First-principles data

crystal; symmetry; theory; result
Cm2Rh3Cu; R-3m, #166; r²SCAN; unit-cell volume (hexagonal axes, 18 atoms) 315.7 Å³
Pt4GeSi; Pmc21, #26; GGA-PBEsol; "unit-cell volume 179.2 Å³; number of atoms in the cell 12"